Pt2AgIn (space group No. 123) / r2SCAN meta-GGA / density of states at the Fermi level with spin-orbit coupling 0.26 per eV per atom
B2 NdHg(100) grown on tetragonal tin monoxide (001) / r2SCAN+rVV10 / shortest interfacial contact distance 3.41 Å / interfacial dipole energy -0.66 eV